r2SCAN with HSE06 band edges run on LiVO₂(TeO₃) (P2₁2₁2₁), Si_{V} center finished: E(0/-) - E_VBM = 1.58 eV, E_CBM - E(0/-) = 2.43 eV
r2SCAN+rVV10 run on TaNbCSe₂, 2D form (remark: doubtful: it includes the strain energy of another functional's geometry) finished: formation energy per atom = -0.88 eV/atom
r2SCAN run on In₄Sn₂Bi (R3̄m) finished: average net Bader charge per In atom = 0.06 e, average net Bader charge per Sn atom = -0.07 e, average net Bader charge per Bi atom = -0.10 e
GLLB-SC run on ZnGaAlS4 (I-4), at 2 GPa finished: hole effective mass (harmonic mean over directions) = 0.559 m_e
r2SCAN+U run on Ba₂MgFe₂B₂P₄O₁₈ (P1) finished: hull distance = 10 meV/atom, density ρ = 3.99 g/cm³
HSE06 run on hexagonal La₂O₃ (P3̄m1), (Hf_{La} + N_{O}) complex finished: binding energy of the complex (EF = Ev + Eg/2, positive means attraction) = 0.41 eV
r2SCAN run on C40 CrSi₂, (101̄0) surface plane, a half-occupied layer of Cr termination above 2 Si finished: E_vac − EF = 4.10 eV; vs experimental value: CrSi2 (P6222): work function = 3.78 eV
r2SCAN run on BaC₂O₂N₂ (R3̄c), at T = 600 K finished: single-grain lattice thermal conductivity κl (a axis, 100 nm grain) = 0.94 W/m-K, phonon thermal conductivity in the b direction inside one 100 nm grain = 0.94 W/m-K, grain-interior phonon thermal conductivity parallel to c at 100 nm grain size = 0.61 W/m-K
HSE06 run on K₂Pa(PO₄)₂ (P3̄) finished: theoretical smallest direct gap = 3.35 eV
r2SCAN+rVV10 run on AuAlS₂ (P6₃/mmc), (101̄0) surface plane finished: surface IP = 6.31 eV
r2SCAN with HSE06 band edges run on Ca₂Ge₇O₁₆ (P4̄b2), substitutional vanadium impurity at the germanium site, at (x, y, z) = (0.37, 0.87, 0), Wyckoff 4g finished: E(+/0) - E_VBM = 2.33 eV, E_CBM - E(+/0) = 2.73 eV, E(0/-) - E_VBM = 3.85 eV, E_CBM - E(0/-) = 1.20 eV
the RPA on the bulk modulus (on r2SCAN's orbitals) run on W3NiB3 (Cmcm) finished: RPA bulk modulus = 345 GPa
r2SCAN run on BaInGa₂Sn (Imm2) finished: partial DOS of Ba 5d states at EF per eV and Ba atom = 0.18, partial DOS of In 5s states at EF per eV and In atom = 0.080, partial DOS of In 5p states at EF per eV and In atom = 0.18, partial DOS of Ga 4s states at EF per eV and Ga atom = 0.066, partial DOS of Ga 4p states at EF per eV and Ga atom = 0.18, partial DOS of Sn 5s states at EF per eV and Sn atom = 0.019
PBEsol run on K2NaFeBr6 (Fm-3m) (remark: not the ground state) finished: Poisson's ratio (Hill) = 0.386, isotropic aggregate VP = 2.759 km s⁻¹, S-wave velocity of the polycrystalline material = 1.189 km s⁻¹, ΘD (elastic) = 128.2 K
HSE06 run on (NO)(BF₄) (P2₁2₁2₁) finished: theoretical smallest direct gap = 5.22 eV
MS-B86bl run on SrMg₂InAl (I4mm) finished: DOS within ~0.2 eV of EF = 0.534 states/eV per atom